First-principles data

- Ag3Co(NH3)2(CN)6 (space group C2/c): r²SCAN+rVV10 Vzz(Co) -0.93 ×10²¹ V/m², ηQ(Co) 0.17, magnitude of e²qQ/h at the Co site 9.40 MHz, frequency of the uppermost Co NQR line 2.01 MHz
- TbBi2O4Br (space group P4/mmm), Mg on Tb's site: r²SCAN with HSE06 band edges (remark: further charges may be stable; 4f levels left out) transition level (+/-) above Ev 0.44 eV, transition level (+/-) below Ec 1.83 eV
- Rb2TiBr4F2 (space group I4/mmm): r²SCAN+rVV10 shifted to the HSE06 gap RI (long-wavelength limit) 1.83, ε∞ 3.36, refractive index at a wavelength of 589 nm 1.92, long-wavelength refractive-index anisotropy 0.202, refractive-index anisotropy at 589 nm 0.295, absorption threshold for vertical transitions at α = 1 μm⁻¹ 2.98 eV
- AgBaSi2 (space group Cmcm): DFT-r2SCAN bulk modulus B 60 GPa
- Y5PSe5 (space group C2/m): r²SCAN+rVV10 elastic constant C11 137 GPa, elastic constant C12 23.9 GPa, elastic constant C13 42.2 GPa, elastic constant C22 190 GPa, elastic constant C23 23.4 GPa, elastic constant C33 141 GPa
- PdCa2As2 (space group C2/m): DFT-r2SCAN Ca 3d PDOS at EF (states/eV/Ca atom) 0.16, Pd 4d PDOS at EF (states/eV/Pd atom) 0.068, As 4s PDOS at EF (states/eV/As atom) 0.029, As 4p PDOS at EF (states/eV/As atom) 0.21
- ZnPd3 (space group Pm-3m), +0.75% biaxial strain in the (001) plane: DFT (LDA) cell volume per atom 13.9 Å³ per atom
- Ag4Pt4Sc3Y (space group Cm): DFT-r2SCAN theoretical density 10.68 g/cm³, average nearest-neighbor distance ⟨dNN⟩ 2.747 Å, a 9.042 Å, lattice parameter b 10.95 Å, lattice parameter c 5.044 Å, lattice parameter β (conventional cell) 116.7 °
- titanium(III) nitride: revPBE elastic stiffness c33 554 GPa, elastic stiffness c44 161 GPa, elastic stiffness c66 161 GPa; vs expt.: C44 170 GPa (cubic)
- HgBeTe2 (space group P-4m2): r²SCAN+rVV10 and r²SCAN elastic constant C11 84.4 GPa, elastic constant C12 25.7 GPa, elastic constant C13 42.1 GPa, elastic constant C33 76.8 GPa, elastic constant C44 28.0 GPa, elastic constant C66 14.6 GPa
- SnZnAsP (space group Cc), (110) surface: r²SCAN+rVV10 (remark: may be polar) E_surf 0.99 J/m2
- Ti5VC6 (space group C2/m), +1.5% biaxial strain in the (100) plane: DFT-r2SCAN a 5.238 Å, lattice parameter b 9.258 Å, lattice parameter c 5.345 Å, theoretical density 4.937 g/cm³, average nearest-neighbor distance ⟨dNN⟩ 2.148 Å, shortest C–neighbor distance in the first coordination shell 2.136 Å